Computed values

When BiSbS3 (P21/m) is calculated with r2SCAN meta-GGA, the cell volume V is 261.0 Å³ and the number of formula units Z is 2.
We ran DFT (PBEsol) on Cu5Au (C2/m) and found that its volume of the unit cell is 148.5 Å³ and its number of atoms in the cell is 12.
When RbKHgSb (F-43m, cubic) is calculated with DFT (PBEsol), the volume of the conventional unit cell is 518.9 Å³ and the number of atoms in the cell is 16.
When CdHfF₆ (Fm-3m, cubic) is calculated with vdW-DF3-opt1, the volume of the conventional unit cell (32 atoms) is 600.0 Å³.
We ran DFT (PBE) on Hf2CN (C2/m) and found that its volume of the conventional unit cell (Z = 4) is 195.0 Å³ and its volume per atom is 12.19 Å³.
We ran r2SCAN meta-GGA on Cd₂Al₂SiGeO₈F₂ (C2, monoclinic) and found that its unit cell volume is 349.3 Å³ and its number of formula units Z is 2.
We ran r2SCAN meta-GGA on RuV₂O₆ (P2₁/c, monoclinic) and found that its cell volume (18 atoms) is 179.5 Å³.
We ran r2SCAN meta-GGA on Ba2Cu3O6 (Fmmm) and found that its unit cell volume (88 atoms) is 1344 Å³ and its volume per atom is 15.27 Å³.
When CaZrO3 (I4/mcm) is calculated with rigid-ion Morse (force field), the unit cell volume (Z = 4) is 267.0 Å³.
We ran SevenNet-l3i5 (machine-learned potential) on ε-AuSn₂ and found that its cell volume V is 616.0 Å³, its number of atoms in the cell is 24 and its volume per atom is 25.67 Å³.
We ran CHGNet 0.3.0 (machine-learned potential) on TiVO₄ (Pmmm, orthorhombic) and found that its unit-cell volume is 126.2 Å³ and its number of formula units Z is 2.
We ran r2SCAN+D4 on mercury(II) bromide iodide (Cmc2₁, orthorhombic) and found that its unit cell volume is 445.9 Å³ and its number of atoms in the cell is 12.